Simulation summary

- Sr3Mg4In4 (space group #71): r2SCAN meta-GGA energy above hull 13 meV/atom, cohesive energy 2.38 eV/atom, states at Fermi level 0.57 per eV per atom, unenhanced Sommerfeld coefficient 14.6 mJ/(mol K²), density 4.22 g/cm³
- CsTl2ZrBr8 (space group #10): r2SCAN+rVV10 energy above hull 50 meV/atom, cohesive energy 3.31 eV/atom, states at Fermi level 0.04 per eV per atom, unenhanced Sommerfeld coefficient 1.3 mJ/(mol K²), density 5.33 g/cm³, formation energy with spin-orbit coupling -1.331 eV/atom
- La2Pt4GaGe3 (space group #115): r2SCAN meta-GGA energy above hull 0.0 meV/atom, cohesive energy 5.56 eV/atom, states at Fermi level 0.50 per eV per atom, unenhanced Sommerfeld coefficient 11.7 mJ/(mol K²), density 11.49 g/cm³, formation energy with spin-orbit coupling -1.039 eV/atom
- ScZrAg6 (space group Pmm2): r2SCAN meta-GGA energy above hull 29 meV/atom, cohesive energy 3.49 eV/atom, states at Fermi level 0.53 per eV per atom, unenhanced Sommerfeld coefficient 10.08 mJ/(mol K²), density 8.94 g/cm³